Simulation summary

## Mn3N (space group P-6m2)
PBEsol+DMFT results
Sommerfeld coefficient γ: 9.188 mJ/(mol K²)